Calculated properties

Formula  Space group  Functional  Result
Co<sub>2</sub>CuSi<sub>2</sub>  P4/mbm, tetragonal  MACE-MPA-0 (machine-learned potential)  cell volume V (10 atoms) 112.9 Å³
CuAl2-type Zr<sub>2</sub>Ni  -  PBEsol  cell volume V (Z = 4) 212.3 Å³
L12 scandium trialuminide  -  r2SCAN  cell volume V (4 atoms) 68.18 Å³
Ba<sub>2</sub>LaAg<sub>3</sub>O<sub>6</sub>  P4/mmm, tetragonal  SevenNet-l3i5 (machine-learned potential)  cell volume V 219.2 Å³; number of formula units Z 1
K<sub>2</sub>Ag<sub>2</sub>GeS<sub>4</sub>  Fddd, orthorhombic  r2SCAN+rVV10  cell volume V 1741 Å³; number of formula units Z 8; volume per atom 24.18 Å³
Pa2Ga  I4/mcm  PBE  cell volume V (Z = 4) 280.4 Å³; volume per atom 23.37 Å³
PtPd<sub>5</sub>GeSi<sub>2</sub>  Amm2, orthorhombic  r2SCAN  cell volume V 263.6 Å³; number of formula units Z 2
MnZnO2  P-4m2  vdW-DF-cx  cell volume V (Z = 1) 49.96 Å³; volume per atom 12.49 Å³
ordered Al<sub>0.5</sub>In<sub>0.5</sub>P<sub>0.75</sub>Sb<sub>0.25</sub>  Pmm2, orthorhombic  HISS+SOC  cell volume V 196.5 Å³; number of atoms in the cell 8
Rb<sub>2</sub>Zr<sub>2</sub>O<sub>5</sub>  P-6m2, hexagonal  r2SCAN  cell volume V 358.9 Å³; number of atoms in the cell 18
AgBC<sub>4</sub>P<sub>4</sub>  P-43m, cubic  r2SCAN  cell volume V 272.6 Å³; number of atoms in the cell 10; volume per atom 27.26 Å³
K2CdGeS4  C2  r2SCAN  cell volume V 447.0 Å³; number of atoms in the cell 16
CdZn<sub>2</sub>SSe<sub>2</sub>  P3m1, trigonal  Stillinger-Weber (force field)  cell volume V 140.8 Å³; number of formula units Z 1
L12 lanthanum tristannide  -  r2SCAN+rVV10  cell volume V 108.8 Å³; number of atoms in the cell 4
Zr<sub>2</sub>CuSb<sub>3</sub>  P2<sub>1</sub>/m, monoclinic  r2SCAN+rVV10  cell volume V (Z = 2) 267.2 Å³
monteponite (cadmium oxide)  -  WC  cell volume V (8 atoms) 102.4 Å³